Computed values

formula & symmetry & theory & result \\
\hline
Co & Fm-3m & PBEsol & volume of the unit cell 41.56 Å³; number of atoms in the cell 4 \\
GdCdGa & P$\bar{6}$2m, #189 & r2SCAN & volume of the unit cell 202.2 Å³; number of atoms in the cell 9; volume per atom 22.47 Å³ \\
Y$_{3}$IrO & Cmcm, #63 & r2SCAN & volume of the unit cell 406.4 Å³; number of formula units Z 4 \\
Li$_{7}$Cu & Fmmm, #69 & LDA & volume of the unit cell 500.0 Å³; number of atoms in the cell 32 \\
CaPTe3 & R-3 & PBE+D3(BJ) & volume of the unit cell (hexagonal axes, 30 atoms) 947.5 Å³; volume per atom 31.58 Å³ \\
LaRhGe$_{3}$ & I4mm, #107 & PBEsol & volume of the unit cell (10 atoms) 193.8 Å³ \\
Rb$_{2}$CrCl$_{2}$F$_{4}$ & I4/mmm, #139 & r2SCAN+U & volume of the unit cell (18 atoms) 371.5 Å³ \\
Ca$_{2}$Cu$_{3}$ & P$\bar{3}$m1, #164 & MS1 & volume of the unit cell 119.1 Å³; number of atoms in the cell 5; volume per atom 23.83 Å³ \\
Cd$_{3}$HgO$_{4}$ & Pm$\bar{3}$m, #221 & optB86b-vdW & volume of the unit cell (8 atoms) 109.1 Å³ \\
Ga$_{2}$SbSe$_{4}$ & I4/m, #87 & LDA & volume of the unit cell 342.2 Å³; number of formula units Z 2 \\
CsBa$_{2}$Bi$_{2}$O$_{7}$ & I4/mmm, #139 & r2SCAN & volume of the unit cell (24 atoms) 420.2 Å³ \\
Mg$_{3}$Zn$_{2}$O$_{5}$ & Immm, #71 & SevenNet-0+D3(BJ) (machine-learned potential) & volume of the unit cell 191.5 Å³; number of atoms in the cell 20; volume per atom 9.575 Å³ \\
Hf$_{2}$TaVSi$_{4}$ & Pmm2, #25 & r2SCAN & volume of the unit cell 126.5 Å³; number of formula units Z 1 \\
SnGeO$_{4}$ & I$\bar{4}$m2, #119 & PET-OMAD-S (machine-learned potential) & volume of the unit cell 145.7 Å³; number of atoms in the cell 12 \\
LiHfNO & P-6m2 & LDA & volume of the unit cell (4 atoms) 46.11 Å³ \\
PdGeBi & C2/m & PBEsol & volume of the unit cell 262.1 Å³; number of atoms in the cell 12 \\
HInO$_{2}$ & Pmn2$_{1}$, #31 & PBEsol & volume of the unit cell (Z = 2) 78.78 Å³; volume per atom 9.847 Å³ \\
half-Heusler ScPtSb & F$\bar{4}$3m, #216 & PET-MAD-S 1.6 (machine-learned potential) & volume of the unit cell 256.8 Å³; number of atoms in the cell 12; volume per atom 21.40 Å³ \\
ZrCrCN & P3m1, #156 & PBEsol & volume of the unit cell 42.58 Å³; number of formula units Z 1; volume per atom 10.65 Å³ \\
SnSi5Ge6 & P-4m2 & GFN1-xTB (tight binding) & volume of the unit cell 286.1 Å³; number of atoms in the cell 12 \\
Au7 K2 Rb1 & Cmmm & r2SCAN & volume of the unit cell 540.8 Å³; number of formula units Z 2 \\
YRh$_{6}$B$_{4}$ & P$\bar{6}$m2, #187 & r2SCAN & volume of the unit cell 130.9 Å³; number of atoms in the cell 11 \\
Cu$_{2}$S (cuprous sulfide) & P4$_{3}$2$_{1}$2, #96 & r2SCAN+rVV10 & volume of the unit cell (Z = 4) 172.2 Å³ \\
NaRhTe$_{2}$ & P$\bar{3}$m1, #164 & r2SCAN & volume of the unit cell (4 atoms) 100.4 Å³ \\